Calculated properties

crystal, space group, method, hull distance [meV atom⁻¹], crystal binding energy relative to isolated atoms [eV/atom], D_calc [g/cm³], formation energy per atom including spin-orbit coupling [eV/atom]
As2Te2O9, Cc, DFT (r2SCAN), 9, 3.91, 4.87, -1.142